## monoclinic InAlN2 (#8)
MACE-MPA-0+D3(BJ) (machine-learned potential) results
cell volume: 204.4 Å³
number of atoms in the cell: 16

## rhombohedral Bi2InSe4I (#160)
r2SCAN+rVV10 results
cell volume (hexagonal axes, Z = 3): 754.1 Å³

## monoclinic NbMn3Os (#4)
DFT (r2SCAN) results
cell volume (20 atoms): 321.8 Å³

## CsRb3Te2Cl8Br4 (P-4m2)
DFT (r2SCAN) results
unit cell volume: 591.4 Å³
number of atoms in the cell: 18
volume per atom: 32.86 Å³